When rhodium silicide (RhSi) (P2₁/c) is calculated with DFT (r2SCAN), the volume of the unit cell is 105.5 Å³ and the number of formula units Z is 4. We ran r2SCAN+rVV10 on Cs₂Hg₂P₂Se₆ (C2/m) and found that its conventional cell volume (Z = 2) is 759.4 Å³.